Calculated properties

At the r2SCAN level, a Hf4GaC2(001) slab (Cmcm, no. 63) shows a γ_surf of 2.17 J m-2. According to r2SCAN+rVV10, a ZnAl2GeN4(010) slab (Pmn2_1, no. 31) has a γ_surf of 2.20 J m-2. According to HSEsol+SOC, the (10-10) surface of Ta2RuAl3 (P63/mmc) (4.4 Å film) (remark: doubtful: it includes the strain energy of another functional's geometry) has a γ_surf of 2.24 J m-2. According to r2SCAN+rVV10, a Na2MgSnS4(111) slab (P2/m, no. 10) has a γ_surf of 0.44 J m-2.